DFT results

cubic ZnS, V(Zn)-Na(Zn) by HSE06 (remark: the host may rearrange around Na_Zn–v_Zn(0); Na_Zn–v_Zn can rearrange into a lower defect) => ε(-/0) − E_v 0.43 eV, E_c − ε(-/0) 2.94 eV
GaAlSb2 (space group I-42d), V(Ga) by HSE06 => ε(2-/-) − E_v 0.52 eV, E_c − ε(2-/-) 0.90 eV, ε(3-/2-) − E_v 0.89 eV, E_c − ε(3-/2-) 0.52 eV
trigonal LiNbO3, Ti(Li) by DD-RSH-CAM (remark: further charges may be stable) => ε(2+/3+) − E_v 3.95 eV, E_c − ε(2+/3+) 2.25 eV, ε(+/2+) − E_v 4.95 eV, E_c − ε(+/2+) 1.25 eV
YSc3O6 (space group P21/m), interstitial O by HSE06 (remark: further charges may be stable) => ε(2-/0) − E_v 2.39 eV, E_c − ε(2-/0) 1.88 eV
calcium titanate-type MgAl2O4, Mg(Al) by r2SCAN with HSE06 band edges (remark: further charges may be stable) => ε(-/0) − E_v 1.47 eV, E_c − ε(-/0) 5.65 eV
amorphous GeO (atomic ratio Ge:O = 33.3:66.7), K(i), site average by r2SCAN (remark: the same calculation in HSE06 failed its lab check; a learned potential made the glass; only 3 of 6 sites gave a value) => ε(0/+) − E_v 4.09 eV
thulium silver selenide (TmAgSe2) (space group No. 19), Fe at the Tm position by HSE06 (remark: 4f levels left out) => ε(-/0) − E_v 0.10 eV, E_c − ε(-/0) 1.95 eV
Y3Ga5O12 (space group Ia-3d), Si(Ga), 24d: 0.38, 0, 0.25 by DD-RSH-CAM => ε(0/+) − E_v 6.77 eV, E_c − ε(0/+) 0.03 eV
Ag2CdSiTe4 (space group I-42m), Te(Si) by HSE06 => ε(0/+) − E_v 0.15 eV, E_c − ε(0/+) 0.96 eV, ε(-/0) − E_v 1.11 eV, E_c − ε(-/0) 0.00 eV
Lu2SiO5 (space group P21/c), H(i) by DD-RSH-CAM => ε(-/+) − E_v 5.45 eV, E_c − ε(-/+) 2.55 eV
Dy2ZnS4 (space group Pnma), S(Zn) by HSE06 (remark: 4f levels left out) => ε(+/2+) − E_v 0.83 eV, E_c − ε(+/2+) 2.49 eV, ε(0/+) − E_v 0.89 eV, E_c − ε(0/+) 2.43 eV, ε(2-/0) − E_v 1.38 eV, E_c − ε(2-/0) 1.94 eV
Ru2Si3 (space group Pbcn), interstitial H by r2SCAN with HSE06 band edges => ε(0/+) − E_v 1.09 eV, E_c − ε(0/+) 0.01 eV